Crystal  Symmetry  Functional  Result
Ga$_2$InBiO$_6$  R3, no. 146  PBE+D3  unit cell volume (hexagonal axes) 372.3 Å³; number of formula units Z 3; volume per atom 12.41 Å³
KFeVF6  Imma  PBE+U  cell volume V 589.7 Å³; number of formula units Z 4
TlAl2F7  Pmma  r²SCAN+rVV10  unit cell volume (Z = 2) 274.8 Å³; volume per atom 13.74 Å³
inverse spinel nickel ferrite  Imma, no. 74  BLYP  cell volume V 299.6 Å³; number of atoms in the cell 28; volume per atom 10.70 Å³